{"formula": "VBaF7", "sg": "Pa-3, cubic", "xc": "DFT (r2SCAN)", "net moment per formula unit [μB]": 0.00}
{"formula": "PtOsRe8", "sg": "P-3m1, trigonal", "xc": "DFT (r2SCAN)", "total spin moment [μB per formula unit]": 0.00}
{"formula": "Sc3Au4Zn2", "sg": "Amm2", "xc": "DFT (r2SCAN)", "magnetic moment per formula unit [μB]": 0.00}
{"formula": "stannite Cu2CdSiTe4", "sg": "I-42m", "xc": "r2SCAN+rVV10", "magnetic moment per formula unit [μB]": 0.00}